Computed values

Task: estimate the r2SCAN meta-GGA result for cubic Ba₂CuTaO₆ (space group Fm3̄m).
Answer: net magnetic moment 0.00 μB/formula unit

Q: What does DFT (PBE) give for orthorhombic Fe₃BP (space group Cmcm) (remark: another spin order may be lower)?
A: The net magnetic moment is 3.66 μB/formula unit.

Q: What does r2SCAN meta-GGA give for monoclinic Ni₂Pt₃Cu₄ (space group C2/m)?
A: The net magnetic moment is 1.88 μB/formula unit.

Q: What does HSE06 hybrid DFT give for γ-Er₂Si₂O₇ (remark: 4f moments left out)?
A: The net magnetic moment is 0.00 μB/formula unit.

Q: What does r2SCAN meta-GGA give for cubic CrRh₃ (space group Pm3̄m)?
A: The net magnetic moment is 0.00 μB/formula unit.

Task: estimate the DFT (PBEsol) result for Cr2MnRu3Ge2 (space group P-4m2).
Answer: net magnetic moment 0.00 μB/formula unit

Task: estimate the optB86b-vdW result for rhombohedral AgBiS₂ (space group R3̄m).
Answer: net magnetic moment 0.00 μB/formula unit

Task: estimate the r²SCAN+rVV10 result for CsSc9In8Hf3Se24 (space group R-3m).
Answer: net magnetic moment 0.00 μB/formula unit